Compound & Symmetry & Theory & Formation energy from the elements [eV per atom] \\
\hline
ZrCuAl2 & P4/mmm & r2SCAN & -0.44 \\
MnPd3Ag & P21/m & r2SCAN & -0.26 \\